First-principles data

* Cu3AsS4 (P-43m): r2SCAN meta-GGA (remark: without LO-TO splitting) ω_max(Γ) 325 cm^-1